{"compound": "C7H14ClN10NdO6", "space_group": "P-1", "method": "r2SCAN+rVV10", "N 2p electron count per atom (filled states)": 3.4, "barycentre of the filled part of the N 2p band referenced to the valence band edge Ev [eV]": -4.77, "H 1s electron count per atom (filled states)": 0.6, "barycentre of the filled part of the H 1s band referenced to the valence band edge Ev [eV]": -6.17, "Cl 3p electron count per atom (filled states)": 5.6, "barycentre of the filled part of the Cl 3p band referenced to the valence band edge Ev [eV]": -1.53}
{"compound": "HfTaSe2Te2", "space_group": "P2/m", "system": "atomically thin sheet, 1 layer", "method": "rVV10", "calculated E_gap [eV]": 0.0}
{"compound": "La3BeInS7", "space_group": "P63", "method": "r2SCAN", "principal component of the electric field gradient at the lanthanum site [×10²¹ V/m²]": 9.28, "asymmetry parameter of the electric field gradient at La": 0.56, "magnitude of the La quadrupole coupling constant [MHz]": 46.2, "highest pure quadrupole resonance frequency of lanthanum [MHz]": 9.58, "principal component of the electric field gradient at the beryllium site [×10²¹ V/m²]": 0.084, "asymmetry parameter of the electric field gradient at Be": 0.00}
{"compound": "Eu3Au", "space_group": "Pnma", "method": "r2SCAN", "shear modulus of elasticity [GPa]": 8, "elastic modulus (E) [GPa]": 21}
{"compound": "Bi4Sb3Te", "space_group": "Pm", "system": "(111) surface", "method": "RPBE", "E_surf [J/m²]": 0.1}
{"compound": "CaNiAuSi2", "space_group": "I-4m2", "method": "PET-OMat-S (machine-learned potential)", "single-crystal elastic constant C44 [GPa]": 49.14, "Poisson's ratio (Hill)": 0.318, "polycrystalline longitudinal sound velocity [km s⁻¹]": 4.845, "transverse acoustic velocity vT in polycrystalline form [km s⁻¹]": 2.505, "elastic-constant Debye temperature TD [K]": 323.3}
{"compound": "BiUSe4", "space_group": "C2/m", "method": "r2SCAN+rVV10", "electron effective mass m* [m0]": 4.80}
{"compound": "Pd4Ag5", "space_group": "I4/mmm", "system": "magnesium atom occupying a silver lattice site (next to 6 Ag and 6 Pd), 1 in 15", "method": "r2SCAN", "remark": "doubtful", "substitution energy [eV]": -1.4}